Calculated properties

formula, symmetry, case, method, cleaving energy [J/m²]
InGa5Te4S2, Cm, "sheet, 1 layer", r2SCAN+D3(BJ), 0.25
trigonal H2P2ZrO6, P-3, "atomically thin sheet, 2 layers thick", rVV10, 0.32
monoclinic Hf2VSe3Te3, Cm, "atomically thin sheet, 2 layers thick", rVV10, 0.42
monoclinic niobium tungsten sulfide (Nb2WS6), C2/m, "atomically thin sheet, 2 layers thick", rVV10, 0.49
Zr3VS8, R-3m, "sheet, 2 layers", rVV10, 0.37
monoclinic molybdenum rhenium sulfide (MoReS4), Pm, "atomically thin sheet, thickness 1 layer", rVV10, 0.47
monoclinic Bi5SbS4Te5, Cm, "atomically thin sheet, 2 layers thick", rVV10, 0.40
rhombohedral ThOI2, R3m, "atomically thin sheet, 2 layers thick", MACE-MPA-0+D3(BJ) (machine-learned potential), 0.35
SbAt3, R-3, "sheet, 3 layers", PET-MAD-S 1.6+D3(BJ) (machine-learned potential), 0.25
monoclinic hafnium titanium tin sulfide (Hf2TiSnS8), C2/m, "atomically thin sheet, thickness 1 layer", MACE-MPA-0+D3(BJ) (machine-learned potential), 0.41
PbMnBr4, P2/m, "sheet, 2 layers", r2SCAN+D3(BJ), 0.20
tetragonal copper chromium sulfide (Cu2CrS4), I-42m, "atomically thin sheet, 2 layers thick", rVV10, 0.43
orthorhombic TaMoS3Se, Pmc21, "atomically thin sheet, 2 layers thick", rVV10, 0.49
14H-lead diiodide, -, "atomically thin sheet, thickness 1 layer", r2SCAN+rVV10+SOC, 0.19
trigonal Na2H6PtO6, P-3, "atomically thin sheet, thickness 1 layer", HSE06+D3, 0.55
monoclinic VSn3SSe7, Pm, "atomically thin sheet, thickness 1 layer", rVV10, 0.38
triclinic ReSTe, P-1, "atomically thin sheet, thickness 1 layer", rVV10, 0.44
CdZn2Se3, P21/m, "sheet, 2 layers", rVV10, 0.43
rhombohedral HfSn2S3Se3, R3, "atomically thin sheet, thickness 1 layer", PET-MAD-S 1.6+D3(BJ) (machine-learned potential), 0.31
NaTaOCl4, C2/m, "sheet, 1 layer", rev-vdW-DF2, 0.20
orthorhombic HgNO3I, Pnma, "atomically thin sheet, 2 layers thick", r2SCAN+D3(BJ), 0.20
monoclinic PdNb2S3Se3, Cm, "atomically thin sheet, thickness 1 layer", r2SCAN+D3(BJ), 0.44